- In1 O1 Sr3 (Pm-3m, No. 221): PET-OMAD-S (machine-learned potential) V/N 27.2 Å³ per atom
- ordered In0.5Al2.5N2Sb (R3, No. 146), same cell size and shape as InAl5N4As2: HSE12 calculated lowest direct bandgap 1.761 eV
- Cl1 S2 Sb1 Sn1 (P21/m, No. 11): r2SCAN+rVV10 hole effective mass along b 0.18 m₀, hole effective mass at 15 degrees from the crystallographic c direction 1.8 m₀, hole effective mass m_h* at 15° from the (100) normal 4.2 m₀
- ordered ZnS0.4Se0.2Te0.4 (R3m, No. 160), ε_[1-100] = +1.5%, uniaxial: r2SCAN lowest zone-centre optic mode frequency (negative when imaginary) 34.67 cm-1
- AgCoS2 (P63/mmc): r2SCAN shifted to the HSE06 gap refractive index perpendicular to the c axis at 589 nm 3.72, refractive index n in the crystallographic c direction at λ = 589 nm 3.82
- TlYZnSe3 (Cmcm): r2SCAN+rVV10 formation energy relative to the convex hull 31 meV per atom, cohesion energy 4.06 eV/atom, theoretical density 6.22 g/cc, E_form (SOC) -1.290 eV/atom
- Cl2 Cs1 Hg1 N1 O3 (P63/mmc, No. 194): r2SCAN Cs-site V_zz 8.09 ×10²¹ V/m², η_Q(Cs) 0.00, Cs quadrupolar coupling constant C_Q (absolute value) 0.671 MHz, highest NQR transition frequency for Cs 0.144 MHz, η_Q(N) 0.00
- CaSc2Ga6 (Immm): r2SCAN ΔH_f -0.57 eV/atom